DFT results

With r2SCAN meta-GGA, we obtain for Hf3TiN4 (space group Pm-3m, no. 221) a total magnetic moment per atom of 0.0 Bohr magnetons per atom. With DFT (PBEsol), we obtain for Mn2IrO4 (space group Cmmm) a total magnetic moment per atom of 1.3 Bohr magnetons per atom. With r2SCAN meta-GGA, we obtain for MnNi9Ge2 (space group P4/mmm, no. 123) a total magnetic moment per atom of 0.6 Bohr magnetons per atom. With r2SCAN meta-GGA, we obtain for BiCuS (space group Pnma, no. 62) a total magnetic moment per atom of 0.0 Bohr magnetons per atom. With r²SCAN+rVV10, we obtain for C6H4CoN4O2 (space group P212121) a total magnetic moment per atom of 0.0 Bohr magnetons per atom. With r²SCAN+rVV10, we obtain for NbSeO4 (space group Pnma, no. 62) a total magnetic moment per atom of 0.0 Bohr magnetons per atom. With r2SCAN meta-GGA, we obtain for RbPaV2O7 (space group P4/mmm, no. 123) a total magnetic moment per atom of 0.0 Bohr magnetons per atom. Calculations on Fe2S3N (space group C2/m, no. 12) (C2/m order with 0% unlike pairs) with r2SCAN meta-GGA yield a total magnetic moment per atom of 0.2 Bohr magnetons per atom. Calculations on Ce4CBr2Cl3 (space group C2/m, no. 12) with r²SCAN+U yield a total magnetic moment per atom of 0.1 Bohr magnetons per atom. With r2SCAN meta-GGA, we obtain for IrPd12Pt3 (space group P4/mmm) a total magnetic moment per atom of 0.2 Bohr magnetons per atom. With r2SCAN meta-GGA, we obtain for Ni6PtPd (space group Fm-3m, no. 225) a total magnetic moment per atom of 0.7 Bohr magnetons per atom. Calculations on DyThNi4 (space group Pmmm) with r2SCAN meta-GGA (remark: 4f moments left out; the magnetic order is undecided) yield a total magnetic moment per atom of 0.0 Bohr magnetons per atom.